CsMnVF₆ (P3̄1m) was studied in PBEsol (remark: another spin order may be lower), where its magnetic moment equals 7.00 μB per formula unit.
Co₂NiFe (P4/mmm) was studied in LDA, where its magnetic moment equals 6.63 μB per formula unit.
Within r²SCANh, barium tritelluride (BaTe₃) (P4̄2₁m) is found to have a magnetic moment of 0.00 μB per formula unit.
Mn₄AsP₃ (P6̄m2) was studied in r2SCAN, where its magnetic moment equals 0.00 μB per formula unit.